Calculated properties

orthorhombic Cu2ZnGeSe2S2 (Fmm2, No. 42), for T = 600 K
functional: r2SCAN meta-GGA
grain-interior phonon thermal conductivity parallel to a at 100 nm grain size: 1.8 W/(m·K)
lattice thermal conductivity along the b axis within a single 100 nm grain: 1.9 W/(m·K)
lattice thermal conductivity along the c axis within a single 100 nm grain: 1.4 W/(m·K)

monoclinic Na3Sc2PuSe6 (C2/m, No. 12)
functional: r2SCAN meta-GGA
effective mass of electrons at an angle of 2° to the crystallographic a axis: 5.1 m0
effective electron mass in the b direction: 9.5 m0
electron effective mass at 2° from the normal to the ab plane: 36 m0

ferrite (iron)
functional: r2SCAN+DMFT at 600 K with a fixed double counting, paramagnetic
DMFT bandgap Eg in the PM phase: 0.0 eV
measured: band gap = 0 eV (a metal, no gap)

film of orthorhombic Ag2SiO3 (010) on cubic BP (110)
functional: r2SCAN+rVV10
separation work: 1.60 J/m²
minimum interfacial distance: 1.43 Å
dipole-induced potential shift at the interface: -0.16 eV

L10 CoPt (P4/mmm, No. 123)
functional: r2SCAN meta-GGA
B0: 230 GPa

monoclinic Ru2SeS3 (P2_1, No. 4), electrons
functional: r2SCAN+SOC
remark: The undoped crystal's own electrons and holes change the coefficient by 10 μV/K or more up to 10¹⁹ per cm³ at 900 K, and the second set's often at heavier doping and lower temperature too. Those values hang on the gap, and on giving electrons and holes the same relaxation time. r2SCAN usually makes a gap too narrow. HSE06 gives these bands a gap of 1.45 eV
thermoelectric power (TEP) at 600 K with doping of 1e+18 per cubic centimetre: -446 μV K⁻¹
thermoelectric power (TEP) at 600 K with doping of 1e+19 per cubic centimetre: -261 μV K⁻¹
thermoelectric power (TEP) at 600 K with doping of 1e+20 per cubic centimetre: -99 μV K⁻¹

monoclinic Ca2AgSi2 (C2/m, No. 12)
functional: r2SCAN meta-GGA
B0: 59 GPa

cubic SnRuGe (F-43m, No. 216)
functional: revTPSS
heat of formation: -0.01 eV per atom

monoclinic Ir2Rh2Cu (Cm, No. 8)
functional: r2SCAN meta-GGA
volume: 13.5 Å^3/atom

rhombohedral HfZr2Fe9 (R-3m, No. 166)
functional: r2SCAN meta-GGA
shortest Fe–Fe distance: 2.44 Å
shortest Zr–Fe bond length: 2.85 Å
shortest Hf–Fe bond length: 2.86 Å

monoclinic Ba6Pd3Au (P2_1/m, No. 11)
functional: r2SCAN meta-GGA
mean Ba Bader volume: 34.7 Å^3
mean Pd Bader volume: 43.9 Å^3
mean Au Bader volume: 46.5 Å^3

triclinic RbAlUS4 (P-1, No. 2)
functional: r2SCAN+rVV10
m*h (16° off [1−10]): 19 m0
m*h (17° off [110]): 24 m0

cubic ZrIrBi (F-43m, No. 216), holes
functional: HSE06+SOC
thermoelectric power (TEP) at 900 K with doping of 1e+18 per cubic centimetre: 465 μV K⁻¹
thermoelectric power (TEP) at 900 K with doping of 1e+19 per cubic centimetre: 455 μV K⁻¹
thermoelectric power (TEP) at 900 K with doping of 1e+20 per cubic centimetre: 269 μV K⁻¹
thermoelectric power (TEP) at 900 K with doping of 1e+21 per cubic centimetre: 131 μV K⁻¹

YbAgO2 (R-3m)
functional: r2SCAN meta-GGA
11 component of the elastic stiffness tensor in Voigt notation: 185 GPa
12 component of the elastic stiffness tensor in Voigt notation: 61.4 GPa
13 component of the elastic stiffness tensor in Voigt notation: 82.4 GPa
33 component of the elastic stiffness tensor in Voigt notation: 283 GPa
44 component of the elastic stiffness tensor in Voigt notation: 8.4 GPa
14 component of the elastic stiffness tensor in Voigt notation: -0.2 GPa

FePd4CuGa2 (P4/mmm)
functional: r2SCAN meta-GGA
heat of formation: -0.43 eV per atom

Ba3In2O6 (I4/mmm), interstitial O
functional: r2SCAN with HSE06 band edges
remark: further charges may be stable
number of unpaired electrons (q = 0): 0.00
number of unpaired electrons (q = -1): 1
number of unpaired electrons (q = -2): 0.00